DFT results

[r2SCAN] Ba2Sn3O8 in C2/m: modulus of rigidity = 37 GPa, elastic modulus = 100 GPa
[HSE06] Ca3LaBi3 in P213: calculated minimum direct band gap = 1.11 eV, bandgap calculated with spin–orbit coupling (SOC) = 0.51 eV, calculated Eg^dir (with SOC) = 0.54 eV